When scandium zirconium nitride (ScZr3N4) [Cmmm, orthorhombic] is calculated with HSE06, the DOS within ~0.2 eV of E_F is 0.216 states/eV per atom.
When the Be_B defect in K3BAs2 [C2/c, monoclinic] (at the allowed chemical potentials that minimize its formation energy) is calculated with r2SCAN+rVV10 with HSE06 band edges (remark: further charges may be stable), the formation energy with the Fermi level at midgap is 0.71 eV.
We ran r2SCAN on intermetallic Ru2NbGa [P4/mmm, tetragonal] and found that its magnitude of e²qQ/h at the Nb site is 38.5 MHz, its highest NQR transition frequency for Nb is 6.42 MHz, its V_zz(Ga) is -3.81 ×10²¹ V/m², its (V_xx − V_yy)/V_zz at the Ga site is 0.00, its magnitude of e²qQ/h at the Ga site is 15.8 MHz and its highest NQR transition frequency for Ga is 7.88 MHz.
We ran r2SCAN with HSE06 band edges on the N_O defect in BaSO4 [Pnma, orthorhombic] (Wyckoff site 4c, atomic coordinates 0.41, 0.25, 0.89) and found that its E_c − ε(3+/2+) is 7.96 eV, its ε(2+/+) − E_v is 1.13 eV, its E_c − ε(2+/+) is 6.99 eV, its ε(+/0) − E_v is 1.72 eV and its donor ionization energy (+/0) is 6.39 eV.
We ran r2SCAN on intermetallic SrIr3 [R-3m, rhombohedral] and found that its imaginary part of the interband dielectric function at 0.5 eV is 101, its imaginary part of the interband dielectric function at 0.75 eV is 73, its imaginary part of the interband dielectric function at 1 eV is 51, its imaginary part of the interband dielectric function at 1.25 eV is 40, its imaginary part of the interband dielectric function at 1.5 eV is 37 and its imaginary part of the interband dielectric function at 2 eV is 30.
We ran r2SCAN on KRhAs2O7 [P-1, triclinic] and found that its r2SCAN band gap without spin-orbit coupling is 1.87 eV.
When Ca3GeS4 [Pmm2, orthorhombic] is calculated with r2SCAN, the position of the strongest Raman peak is 61 cm-1, the area percentage of the strongest Raman peak is 61, the Raman scattering efficiency of the most intense mode is 44000 ×10⁻⁹ per cm per sr, the Raman efficiency summed over all modes is 73000 ×10⁻⁹ per cm per sr and the orientationally averaged clamped-ion permittivity is 6.75.
We ran r2SCAN on Ca2InSi [Amm2] and found that its formation energy from the elements is -0.6 eV atom⁻¹.
We ran r2SCAN on intermetallic BaNi2Rh [R-3m, rhombohedral] and found that its bare intraband plasma frequency ħω_p is 2.75 eV, its lowest unscreened intraband plasma energy over electric-field directions is 0.49 eV, its lowest plasmon frequency is 7.07 eV, its plasmonic quality factor −ε_1/ε_2 at 633 nm is 0.22 and its solar absorptance of an opaque sample is 40 %.
We ran PBEsol on the V_Rb⁰ defect in Rb2NaNbOF5 [I4mm, tetragonal] (30-atom host supercell) (remark: doubtful: the average over energy may be far from the value at the Fermi level itself, and can even change the other way) and found that its DOS within ~0.4 eV of E_F is 0.293 states/eV per atom.
When intermetallic ZrRh4Zn2Ga [P4/mmm, tetragonal] is calculated with r2SCAN, the gallium 4s occupation number per atom is 1.2, the Ga 4s-band center vs. E_F (occupied states) is -7.40 eV, the gallium 4p occupation number per atom is 2.4 and the Ga 4p-band center vs. E_F (occupied states) is -3.85 eV.
When Mg3Ir2In3 [P-62m] is calculated with r2SCAN, the plasma frequency is 5.54 eV, the √⟨v_F²⟩ is 7.78 ×10⁵ m/s, the resistivity–mean free path product (ρλ) is 13.5 ×10⁻¹⁶ Ω m², the lowest plasma frequency ω_p is 4.45 eV, the ħω_p (max) is 6.01 eV and the ρλ product along the best axis is 12.3 ×10⁻¹⁶ Ω m².